Calculations on orthorhombic LaCrO3(110) covered by hexagonal ScB2(0001) with r²SCAN+rVV10 (remark: this method failed a lab check: work of separation) yield a separation work of 2.57 J m⁻².
With PET-OMAD-S (machine-learned potential), we obtain for ordered Sn0.375Si0.125Ge0.5 (space group Cm) (at 1 GPa) a lowest zone-center optical phonon frequency (negative if imaginary) of 25.01 cm^-1.